Calculated properties

Y₂(CN₂)NBr [Cmmm] / r2SCAN shifted to the HSE06 gap / E_onset (direct absorption, α = 1/μm) 3.65 eV / theoretical offset of the absorption onset above the band gap 0.76 eV / E_onset (direct absorption, α = 10/μm) 4.89 eV / direct optical absorption coefficient α at λ = 589 nm 0.00 per μm / ideal solar cell efficiency for a 0.5 μm thick absorber with direct absorption only 0.5 %
Ni2In-type MnNiSi / DFT (r2SCAN) / maximum local magnetic moment 3.43 Bohr magnetons / saturation magnetisation μ_0M_s 0.00 T / absolute spin polarisation at the Fermi level 0.00 % / energetic preference for ferromagnetism over the lowest-lying alternative ordering -21 meV per magnetic atom; vs measured: MnNiSi (phase not stated): saturation moment per atom = 0.837 μB (4.2 K, at 21.6 kOe)
Sn₄PTe₂Se [P2/m] / r2SCAN+rVV10 / ρλ along the worst axis 28.9 ×10⁻¹⁶ Ω m²
non-crystalline TaBaTiGeOx (Ta:Ba:Ti:Ge = 40:31:17:12) / r2SCAN+rVV10 (remark: a learned potential made the glass; this method failed its lab check; its conductivities tend to be low) / AF thermal conductivity at 300 K 0.557 W/m·K / Dth at 300 K 0.268 mm²/s